First-principles data

crystal & symmetry & functional & result \\
\hline
In2YCaTe4 & P2/m & r²SCAN+rVV10 & energy above the convex hull 86 meV/atom; E_coh 3.82 eV/atom; electronic density of states at the Fermi level N(E_F) 0.45 per eV per atom; bare Sommerfeld coefficient 8.56 mJ/(mol K²); density ρ 5.61 g/cm^3; ΔH_f (incl. SOC) -1.079 eV/atom \\
VHfSi & P4/nmm & r²SCAN, harmonic & ratio of upper to lower edge energy of the lowest-energy phonon gap with the r2SCAN meta-GGA (taken as 1 if gapless) 1.08; vibrational zero-point energy at the r²SCAN level 45.6 meV/atom; S_vib(298 K, r2SCAN) 76.2 J/(mol K) \\
Mn2VO5 & C2/c & r²SCAN, quasi-harmonic to first order, at constant pressure, with the electrons' part, if any & heat capacity at constant pressure at 300 K (r2SCAN) 154.4 J/(mol K) \\
Ca2Pt3ZnSn4 & P-4m2 & r²SCAN & energy above the convex hull 80 meV/atom; E_coh 4.27 eV/atom; electronic density of states at the Fermi level N(E_F) 0.42 per eV per atom; bare Sommerfeld coefficient 9.9 mJ/(mol K²); density ρ 8.96 g/cm^3; ΔH_f (incl. SOC) -0.675 eV/atom \\